DFT results

compound & symmetry & method & result \\
\hline
monoclinic C8H18Cu2I2N2 & No. 14 & r2SCAN+rVV10 & mean electron effective mass 1.20 m_e \\
orthorhombic LiC(011)/rhombohedral Ga2O3(01-12) & - & r2SCAN+rVV10 with HSE06 band edges & valence offset (film less substrate) 0.18 eV; conduction offset (film less substrate) 0.18 eV \\